Calculations on Cu$_{4}$Te$_{4}$Zr in I$\bar{4}$2m with DFT (r2SCAN) yield a powder d$_{eff}$ of 71.7 pm/V, a largest nonlinear optical coefficient d with fundamental and second harmonic polarised in the same direction of 98.0 pm/V and a Miller's rule coefficient Δ of 0.088 pm/V.
With DFT (r2SCAN), we obtain for ZnAl2TeSe3 in P1 a powder d$_{eff}$ of 16.9 pm/V, a largest nonlinear optical coefficient d with fundamental and second harmonic polarised in the same direction of 26.0 pm/V and a Miller's rule coefficient Δ of 0.124 pm/V.
With DFT (r2SCAN), we obtain for O$_{6}$ScSnTa in P4$_{2}$nm a powder d$_{eff}$ of 1.69 pm/V, a largest nonlinear optical coefficient d with fundamental and second harmonic polarised in the same direction of 2.12 pm/V and a Miller's rule coefficient Δ of 0.038 pm/V.
Calculations on orthorhombic potassium tetrathioantimonate with DFT (r2SCAN) yield a powder d$_{eff}$ of 8.93 pm/V, a largest nonlinear optical coefficient d with fundamental and second harmonic polarised in the same direction of 14.0 pm/V and a Miller's rule coefficient Δ of 0.450 pm/V.
With DFT (r2SCAN), we obtain for HgAsP in R3m a powder d$_{eff}$ of 62.8 pm/V, a largest nonlinear optical coefficient d with fundamental and second harmonic polarised in the same direction of 90.0 pm/V and a Miller's rule coefficient Δ of 0.036 pm/V.
With DFT (r2SCAN), we obtain for O$_{8}$TeTi$_{3}$ in P1 a powder d$_{eff}$ of 4.02 pm/V, a largest nonlinear optical coefficient d with fundamental and second harmonic polarised in the same direction of 6.57 pm/V and a Miller's rule coefficient Δ of 0.251 pm/V.
Calculations on GaNaO$_{4}$Si in P6$_{3}$ with DFT (r2SCAN) yield a powder d$_{eff}$ of 0.13 pm/V, a largest nonlinear optical coefficient d with fundamental and second harmonic polarised in the same direction of 0.27 pm/V and a Miller's rule coefficient Δ of 0.032 pm/V.
Calculations on lithium iodate (LiIO$_{3}$) in Pna2$_{1}$ with DFT (r2SCAN) yield a powder d$_{eff}$ of 5.64 pm/V, a largest nonlinear optical coefficient d with fundamental and second harmonic polarised in the same direction of 7.25 pm/V and a Miller's rule coefficient Δ of 0.552 pm/V.
With DFT (r2SCAN), we obtain for Zr3TiO8 in I-42m a powder d$_{eff}$ of 0.30 pm/V, a largest nonlinear optical coefficient d with fundamental and second harmonic polarised in the same direction of 0.41 pm/V and a Miller's rule coefficient Δ of 0.004 pm/V.
Calculations on Sm3TaO7 in C2221 with DFT (r2SCAN) yield a powder d$_{eff}$ of 0.14 pm/V, a largest nonlinear optical coefficient d with fundamental and second harmonic polarised in the same direction of 0.19 pm/V and a Miller's rule coefficient Δ of 0.004 pm/V.
Calculations on W2SeS3 in P-6m2 with DFT (r2SCAN) yield a powder d$_{eff}$ of 2.99 pm/V, a largest nonlinear optical coefficient d with fundamental and second harmonic polarised in the same direction of 4.33 pm/V and a Miller's rule coefficient Δ of 0.003 pm/V.
With DFT (r2SCAN), we obtain for GaMgRhTi in F$\bar{4}$3m a powder d$_{eff}$ of 24.1 pm/V, a largest nonlinear optical coefficient d with fundamental and second harmonic polarised in the same direction of 33.0 pm/V, a refractive index of 4.642 and a Miller's rule coefficient Δ of 0.003 pm/V.